1. C$_{24}$H$_{20}$BRb (RbBPh4) [#121]: r2SCAN+rVV10 vib. entropy (50 K) 60 J/(mol K), vib. entropy (100 K) 147 J/(mol K), vib. entropy (200 K) 290 J/(mol K), vib. entropy (298 K) 419 J/(mol K), vib. entropy (600 K) 791 J/(mol K), vib. entropy (1000 K) 1196 J/(mol K)
2. V$_2$CSn MAX phase [#194]: PBEsol+DMFT Sommerfeld constant 8.596 mJ/(mol K²)
3. (11-20)-oriented Co$_6$Pd surface [#166], 3.8 Å thick film: PBEsol+DMFT Sommerfeld constant 206.15 mJ/(mol K²)
4. ScTi$_2$SnC [#123]: r2SCAN meta-GGA E$_{hull}$ 84 meV per atom, cohesive energy of the solid 5.56 eV atom⁻¹, D(E$_F$) 0.60 per eV per atom, bare Sommerfeld coefficient 7.10 mJ/(mol K²), calculated density 5.53 g cm⁻³, formation energy E$_f$ calculated with spin–orbit coupling (SOC) -0.706 eV atom⁻¹
5. AgAu$_4$Sn [#12]: r2SCAN meta-GGA E$_{hull}$ 61 meV per atom, cohesive energy of the solid 3.33 eV atom⁻¹, D(E$_F$) 0.30 per eV per atom, bare Sommerfeld coefficient 4.32 mJ/(mol K²), calculated density 15.22 g cm⁻³, formation energy E$_f$ calculated with spin–orbit coupling (SOC) -0.014 eV atom⁻¹
6. BaRuCoAs$_2$ [#119]: PBEsol+DMFT Sommerfeld constant 6.480 mJ/(mol K²)
7. non-crystalline Te$_{0.5}$Sb$_{0.36}$Ge$_{0.14}$: r2SCAN+rVV10 (remark: a learned potential made the glass) phonon entropy S$_{ph}$ (T = 300 K) 5.88 k_B per atom, ZPVE 18.2 meV per atom
8. Cu$_2$Cr$_3$NbS$_8$ [#5]: r2SCAN meta-GGA E$_{hull}$ 0.0 meV per atom, cohesive energy of the solid 4.40 eV atom⁻¹, D(E$_F$) 0.018 per eV per atom, bare Sommerfeld coefficient 0.6 mJ/(mol K²), calculated density 4.27 g cm⁻³